Simulation summary

r²SCAN run on PdPt2F9 (space group C2) finished: mean phonon frequency (Pd) = 106 cm-1, mean phonon frequency (Pt) = 182 cm-1, mean phonon frequency (F) = 310 cm-1
r²SCAN run on LaPaN2Te (space group I4mm) finished: mean phonon frequency (La) = 141 cm-1, mean phonon frequency (Pa) = 128 cm-1, mean phonon frequency (N) = 450 cm-1, mean phonon frequency (Te) = 84 cm-1
r²SCAN+rVV10 run on SrNi(CN)4·5H2O (space group C2/m) finished: mean phonon frequency (Sr) = 124 cm-1, mean phonon frequency (Ni) = 261 cm-1, mean phonon frequency (C) = 711 cm-1, mean phonon frequency (O) = 363 cm-1, mean phonon frequency (N) = 519 cm-1, mean phonon frequency (H) = 1655 cm-1
r²SCAN+U run on Ba3NiSn2O9 (space group P-3m1) finished: mean phonon frequency = 267 cm-1, Debye temperature of the mean phonon frequency = 513 K, widest phonon gap = 10 cm-1, zero point energy = 49.7 meV/atom, isochoric specific heat at 298 K = 0.374 J/(g K)
r²SCAN run on monoclinic double perovskite barium neodymium niobate (space group C2/m) finished: mean phonon frequency (Ba) = 91 cm-1, mean phonon frequency (Nd) = 149 cm-1, mean phonon frequency (Nb) = 244 cm-1, mean phonon frequency (O) = 348 cm-1
r²SCAN run on sodium thioarsenite (space group P213) finished: mean phonon frequency (Na) = 142 cm-1, mean phonon frequency (As) = 170 cm-1, mean phonon frequency (S) = 198 cm-1
r²SCAN run on Sr3Ga2N4 (space group C2/c) finished: mean phonon frequency (Sr) = 135 cm-1, mean phonon frequency (Ga) = 223 cm-1, mean phonon frequency (N) = 425 cm-1
r²SCAN+U run on BiFePtO6 (space group P-31c) finished: mean phonon frequency (Bi) = 131 cm-1, mean phonon frequency (Fe) = 247 cm-1, mean phonon frequency (Pt) = 195 cm-1, mean phonon frequency (O) = 426 cm-1
r²SCAN+U run on La2ZnCoO6 (space group R-3) finished: mean phonon frequency (La) = 126 cm-1, mean phonon frequency (Zn) = 202 cm-1, mean phonon frequency (Co) = 347 cm-1, mean phonon frequency (O) = 383 cm-1
r²SCAN run on Ti5CuSb2 (space group I4/mcm) finished: mean phonon frequency (Ti) = 200 cm-1, mean phonon frequency (Cu) = 160 cm-1, mean phonon frequency (Sb) = 142 cm-1
r²SCAN+rVV10 run on Sr5Si2P6 (space group Pbam) finished: mean phonon frequency (Sr) = 118 cm-1, mean phonon frequency (Si) = 299 cm-1, mean phonon frequency (P) = 244 cm-1
r²SCAN run on NaGaCr2O8 (space group C2/m) finished: mean phonon frequency (Na) = 164 cm-1, mean phonon frequency (Ga) = 216 cm-1, mean phonon frequency (Cr) = 453 cm-1, mean phonon frequency (O) = 454 cm-1
r²SCAN run on La2Si2O7 (space group P1) finished: mean phonon frequency (La) = 136 cm-1, mean phonon frequency (Si) = 579 cm-1, mean phonon frequency (O) = 467 cm-1
r²SCAN run on Li3CeSb2 (space group P-3m1) finished: mean phonon frequency (Li) = 290 cm-1, mean phonon frequency (Ce) = 98 cm-1, mean phonon frequency (Sb) = 100 cm-1
r²SCAN run on Ag2HgSiS4 (space group Pmn21) finished: mean phonon frequency (Ag) = 68 cm-1, mean phonon frequency (Hg) = 52 cm-1, mean phonon frequency (Si) = 377 cm-1, mean phonon frequency (S) = 255 cm-1
r²SCAN run on RuGa2 (space group Fddd) finished: mean phonon frequency (Ru) = 182 cm-1, mean phonon frequency (Ga) = 180 cm-1
r²SCAN+U run on V(SeO3)2 (space group P21/c) finished: mean phonon frequency (V) = 311 cm-1, mean phonon frequency (Se) = 242 cm-1, mean phonon frequency (O) = 444 cm-1
r²SCAN run on AgMgP2O7 (space group C2) finished: mean phonon frequency (Ag) = 129 cm-1, mean phonon frequency (Mg) = 304 cm-1, mean phonon frequency (P) = 629 cm-1, mean phonon frequency (O) = 514 cm-1
r²SCAN run on SrSF (space group Cmce) finished: mean phonon frequency (Sr) = 131 cm-1, mean phonon frequency (S) = 223 cm-1, mean phonon frequency (F) = 235 cm-1
r²SCAN run on V2S3 (space group P-1) finished: mean phonon frequency (V) = 200 cm-1, mean phonon frequency (S) = 270 cm-1
r²SCAN run on Li2GeF6 (space group P321) finished: mean phonon frequency (Li) = 329 cm-1, mean phonon frequency (Ge) = 312 cm-1, mean phonon frequency (F) = 336 cm-1
r²SCAN run on CaSiTeO6 (space group P312) finished: mean phonon frequency (Ca) = 208 cm-1, mean phonon frequency (Si) = 493 cm-1, mean phonon frequency (Te) = 267 cm-1, mean phonon frequency (O) = 512 cm-1
r²SCAN+U run on Na3Co(CO3)2Cl (space group Fd-3) finished: mean phonon frequency (Na) = 185 cm-1, mean phonon frequency (Co) = 199 cm-1, mean phonon frequency (C) = 1007 cm-1, mean phonon frequency (O) = 508 cm-1, mean phonon frequency (Cl) = 130 cm-1
r²SCAN run on Ca5Ge3O11 (space group P-1) finished: mean phonon frequency (Ca) = 218 cm-1, mean phonon frequency (Ge) = 296 cm-1, mean phonon frequency (O) = 434 cm-1